{"formula": "In₃Au₈Ca", "sg": "#160", "xc": "r2SCAN", "resistivity times mean free path along worst axis [×10⁻¹⁶ Ω m²]": 15.9}
{"formula": "SnSrTeO₆", "sg": "#149", "case": "(112̄2) face, terminated by O over O, from the bulk band edges", "xc": "r2SCAN", "surface ionization energy [eV]": 7.67}
{"formula": "HfGeS", "sg": "#129", "xc": "r2SCAN", "shear modulus [GPa]": 88, "Young's modulus [GPa]": 217}
{"formula": "BaYCuTe3", "sg": "Cmcm", "case": "at 300 K", "xc": "r2SCAN+rVV10", "lattice thermal conductivity (a) [W/(m K)]": 2.5, "lattice thermal conductivity (b) [W/(m K)]": 1.0, "lattice thermal conductivity (c) [W/(m K)]": 1.3}
{"formula": "Tc₂BiLaO₁₀", "sg": "#7", "case": "gap: HSE06, wavelength: 589, thickness: 500", "xc": "r2SCAN", "theoretical Kane energy of the transition across the least direct gap [eV]": 0.19}
{"formula": "C6H16N2S4W", "sg": "P-1", "xc": "r2SCAN+rVV10", "formation energy [eV/atom]": -0.29}
{"formula": "Ru₃TaGe₂", "sg": "#123", "xc": "HSEsol", "lowest optical phonon at the zone centre (negative if imaginary) [cm⁻¹]": 73.29}
{"formula": "monoclinic indium(II) selenide", "xc": "r2SCAN+rVV10", "field gradient Vzz (In) [×10²¹ V/m²]": -14.8, "field gradient's asymmetry (In)": 0.29, "quadrupole coupling size (In) [MHz]": 277, "highest NQR line (In) [MHz]": 45.8, "field gradient Vzz (Se) [×10²¹ V/m²]": -6.78, "field gradient's asymmetry (Se)": 0.39}